First-principles data

Q: What does r2SCAN+rVV10 give for C14H20AuNS (space group P-1)?
A: The highest NQR line (N) is 0.299 MHz, the field gradient Vzz (S) is 17.8 ×10²¹ V/m² and the field gradient's asymmetry (S) is 0.57.

Task: estimate the r²SCAN result for TlRa2SbO6 (space group Fm-3m).
Answer: highest NQR line (O) 2.42 MHz